Mg₅AsN₂I (P4/mmm, no. 123) / DFT (PBE) / net magnetic moment: 0.00 μB/formula unit
Ag2SnF8 (C2/m) / r2SCAN meta-GGA / net magnetic moment: 0.00 μB/formula unit
TiZrBa₂S₆ (Pc, no. 7) / r2SCAN meta-GGA / net magnetic moment: 0.00 μB/formula unit
Li2ZnMnO4 (P-6m2) / r2SCAN meta-GGA (remark: another spin order may be lower) / net magnetic moment: 3.00 μB/formula unit
copper bismuthate (P4/ncc, no. 130) / r2SCAN+rVV10 / net magnetic moment: 0.00 μB/formula unit
GaIrCe (P4/nmm, no. 129) / r2SCAN meta-GGA / net magnetic moment: 1.25 μB/formula unit
WC-type niobium mononitride / r2SCAN meta-GGA / net magnetic moment: 0.00 μB/formula unit
In₄CuZnO₈ (F4̄3m, no. 216) / PBE+D3(BJ) (remark: another spin order may be lower) / net magnetic moment: 0.99 μB/formula unit
MgMn2GeN (P4/mmm) / r2SCAN meta-GGA / net magnetic moment: 0.00 μB/formula unit
ZrSc₃C₂N₂ (P4/mmm, no. 123) / r2SCAN meta-GGA / net magnetic moment: 0.00 μB/formula unit
VZrTe₈ (P422, no. 89) / DFT (PBEsol) (remark: another spin order may be lower) / net magnetic moment: 0.66 μB/formula unit
MnHfN2 (Pna21) / r2SCAN meta-GGA / net magnetic moment: 0.00 μB/formula unit
Ag2CdSiSe4 (I-42m) / r2SCAN+rVV10 / net magnetic moment: 0.00 μB/formula unit
Cu₂LuO₄ (I4₁/a, no. 88) / HISS (remark: other calculations of this phase find no net moment) / net magnetic moment: 1.00 μB/formula unit
As₃PO₂S₃ (P2₁/m, no. 11) / r2SCAN+D4 / net magnetic moment: 0.00 μB/formula unit
ZrNiRbF₇ (Cmcm, no. 63) / PBE+U (remark: another spin order may be lower) / net magnetic moment: 2.0 μB/formula unit
GaHF₄ (P2₁/c, no. 14) / r2SCAN+rVV10 / net magnetic moment: 0.00 μB/formula unit
Zn₁₄Ru₃Ba₂ (R3̄m, no. 166) / r2SCAN meta-GGA / net magnetic moment: 2.3 μB/formula unit
TaHfTeI₇ (P2, no. 3) / r2SCAN+D4 / net magnetic moment: 0.00 μB/formula unit
MnAgF₃ (C2/m, no. 12) / r2SCAN+U (remark: the magnetic order is undecided) / net magnetic moment: 0.00 μB/formula unit
CrSrRbO₃ (Cmce, no. 64) / PBE+U / net magnetic moment: 0.00 μB/formula unit
WVSe₃Te (P3m1, no. 156) / HSE06+D3(BJ) (remark: another spin order may be lower) / net magnetic moment: 1.00 μB/formula unit
PdCdF₄ (I4/mcm, no. 140) / r2SCAN meta-GGA / net magnetic moment: 0.00 μB/formula unit
beryllium azide (I4̄2d, no. 122) / r2SCAN meta-GGA / net magnetic moment: 0.00 μB/formula unit